DFT results

We ran r2SCAN+D3(BJ) on monoclinic ZrS2Br2 (C2/m, monoclinic) ((001) plane strained biaxially by +2%, remaining dimensions unchanged) and found that its strain energy per atom is 5.717 meV per atom and its ⟨σ∥⟩ (tension positive) is 1.668 GPa.
When trigonal In4N2PSb (P3m1, trigonal) ((0001) plane strained biaxially by -2%) is calculated with CHGNet 0.3.0 (machine-learned potential) (remark: doubtful: it relaxed to a cell whose proportions differ from the given one's by over 8%), the strain energy per atom is 2.942 meV per atom and the ⟨σ∥⟩ (tension positive) is -0.934 GPa.
When double perovskite LiLa2TaO6 ([100]–[010] shear strain: +3.6%) is calculated with TM, the strain energy per atom is 2.855 meV per atom and the shear stress is 1.937 GPa.
We ran PET-OMat-S (machine-learned potential) on rhombohedral Rb3K3TeS2Se3 (R3, rhombohedral) (-1.5% [1-100] uniaxial strain) and found that its strain energy per atom is 0.522 meV per atom and its uniaxial stress (+ tensile, − compressive) is -0.289 GPa.
We ran SevenNet-0 (machine-learned potential) on orthorhombic K2TlCl3 (Immm, orthorhombic) ((100) plane strained biaxially by +1%) and found that its strain energy per atom is 0.509 meV per atom and its ⟨σ∥⟩ (tension positive) is 0.236 GPa.
When monoclinic IrSbP (P21/c, monoclinic) ((001) plane strained biaxially by +1.6%, remaining dimensions unchanged) is calculated with r2SCAN meta-GGA, the strain energy per atom is 12.11 meV per atom and the ⟨σ∥⟩ (tension positive) is 6.260 GPa.
We ran PET-MAD-S 1.6 (machine-learned potential) on C40 titanium disilicide ((10-10) plane strained biaxially by -2%) and found that its strain energy per atom is 12.66 meV per atom and its ⟨σ∥⟩ (tension positive) is -7.733 GPa.
We ran BEEF-vdW on rhombohedral ordered Mg0.2Cd0.2Hg0.6S (R3m, rhombohedral) ((10-10) plane strained biaxially by -4.5%) and found that its strain energy per atom is 23.38 meV per atom and its ⟨σ∥⟩ (tension positive) is -3.051 GPa.
When Ni2GeSi (Pmc21) (-0.8% uniaxial strain along [100]) is calculated with DFT (PBEsol), the strain energy per atom is 0.202 meV per atom and the uniaxial stress (+ tensile, − compressive) is -0.748 GPa.
When RhCu7 (Fm-3m) (+2% biaxial strain in the (001) plane, other dimensions held) is calculated with PET-MAD-S 1.6 (machine-learned potential), the strain energy per atom is 9.057 meV per atom and the ⟨σ∥⟩ (tension positive) is 5.809 GPa.
When monoclinic KSbI4 (C2/m, monoclinic) ((100) plane strained biaxially by -0.75%) is calculated with rev-vdW-DF2, the strain energy per atom is 0.327 meV per atom and the ⟨σ∥⟩ (tension positive) is -0.160 GPa.
When FeCoNi6 (Cmcm) (+1% biaxial strain in the (010) plane) is calculated with MEAM (force field), the strain energy per atom is 1.568 meV per atom and the ⟨σ∥⟩ (tension positive) is 2.229 GPa.
When cubic Nb6MnMg (Pm-3, cubic) (-0.8% [111] uniaxial strain) is calculated with r2SCAN+SOC, the strain energy per atom is 0.264 meV per atom and the uniaxial stress (+ tensile, − compressive) is -0.618 GPa.
We ran DFT (PBEsol) on orthorhombic Ag2SiSeTe2 (Cmc21, orthorhombic) ((100) plane strained biaxially by +1.6%) and found that its strain energy per atom is 2.949 meV per atom and its ⟨σ∥⟩ (tension positive) is 1.089 GPa.
When orthorhombic K2CaH3F (Immm, orthorhombic) ((001) plane strained biaxially by -1%) is calculated with PET-MAD-S 1.6 (machine-learned potential), the strain energy per atom is 0.910 meV per atom and the ⟨σ∥⟩ (tension positive) is -0.754 GPa.
We ran SevenNet-l3i5 (machine-learned potential) on D03 Fe3Ga (Fm-3m, cubic) ([001]–[110] shear strain: +4.5%) and found that its strain energy per atom is 6.686 meV per atom and its shear stress is 4.103 GPa.
We ran DFT (PBEsol) on triclinic TeSe3O (P1, triclinic) (+3% [010] uniaxial strain) and found that its strain energy per atom is 1.978 meV per atom and its uniaxial stress (+ tensile, − compressive) is 0.941 GPa.
We ran EAM (force field) on NiTi (P31m) (+2% uniaxial strain along [0001]) (remark: doubtful) and found that its strain energy per atom is 3.686 meV per atom and its uniaxial stress (+ tensile, − compressive) is 4.059 GPa.
When fergusonite yttrium orthotantalate (C2/c, monoclinic) (+3% [100] uniaxial strain) is calculated with PET-OMAD-S (machine-learned potential), the strain energy per atom is 5.866 meV per atom and the uniaxial stress (+ tensile, − compressive) is 4.769 GPa.
When tetragonal ordered Ge0.75Sn0.25Se0.5Te0.5 (P4mm, tetragonal) (+1.6% [110] uniaxial strain) is calculated with mBEEF, the strain energy per atom is 3.121 meV per atom and the uniaxial stress (+ tensile, − compressive) is 2.065 GPa.
We ran DFT (PBEsol) on orthorhombic BaCaCdSb2 (Cmc21, orthorhombic) ([100] axis strained by +3%, remaining dimensions unchanged) and found that its strain energy per atom is 7.163 meV per atom and its uniaxial stress (+ tensile, − compressive) is 2.350 GPa.
We ran PBEsol+D3 on trigonal ordered Hg0.25Mg0.75Se0.75Te0.25 (P3m1, trigonal) ((11-20) plane strained biaxially by +2.4%) and found that its strain energy per atom is 6.075 meV per atom and its ⟨σ∥⟩ (tension positive) is 1.416 GPa.
When orthorhombic RuAl2 (Fddd, orthorhombic) (+1.2% [010] uniaxial strain) is calculated with r2SCAN meta-GGA, the strain energy per atom is 1.909 meV per atom and the uniaxial stress (+ tensile, − compressive) is 3.643 GPa.
When monoclinic Nb6Cr (C2/m, monoclinic) ((010) plane strained biaxially by +3%) is calculated with PET-MAD-S 1.6 (machine-learned potential), the strain energy per atom is 20.38 meV per atom and the ⟨σ∥⟩ (tension positive) is 6.382 GPa.
When α-strontium metasilicate (C2/c, monoclinic) (+2.4% [010] uniaxial strain) is calculated with DFT (PBEsol), the strain energy per atom is 1.924 meV per atom and the uniaxial stress (+ tensile, − compressive) is 1.890 GPa.
We ran GFN1-xTB (tight binding) on Al4PAs2Sb (I-42m) (+1% uniaxial strain along [100]) and found that its strain energy per atom is 0.359 meV per atom and its uniaxial stress (+ tensile, − compressive) is 0.529 GPa.
We ran SevenNet-0 (machine-learned potential) on ilmenite-type lithium metaniobate (R-3, rhombohedral) ([1-100]–[0001] shear strain: +3.6%) and found that its strain energy per atom is 0.848 meV per atom and its shear stress is 0.613 GPa.
When trigonal Hg3Zn3Se4Te2 (P3m1, trigonal) ((0001) plane strained biaxially by +1%) is calculated with SOGGA, the strain energy per atom is 1.370 meV per atom and the ⟨σ∥⟩ (tension positive) is 0.869 GPa.
We ran r2SCAN meta-GGA on hexagonal yttrium heptatantalate (P-6c2, hexagonal) ((0001) plane strained biaxially by +0.5%) and found that its strain energy per atom is 0.885 meV per atom and its ⟨σ∥⟩ (tension positive) is 2.266 GPa.
We ran PET-MAD-S 1.6 (machine-learned potential) on monoclinic Ti8CoIr (P21/m, monoclinic) ([001]–[100] shear strain: +1.5%) and found that its strain energy per atom is 0.616 meV per atom and its shear stress is 0.827 GPa.
When tetragonal W3Pd2 (I4/mmm, tetragonal) ((110) plane strained biaxially by +1%) is calculated with EAM (force field), the strain energy per atom is 0.790 meV per atom and the ⟨σ∥⟩ (tension positive) is 0.665 GPa.
We ran r2SCAN meta-GGA on wurtzite gallium mononitride (P63mc, hexagonal) (-1.2% [11-20] uniaxial strain) and found that its strain energy per atom is 1.586 meV per atom and its uniaxial stress (+ tensile, − compressive) is -3.683 GPa.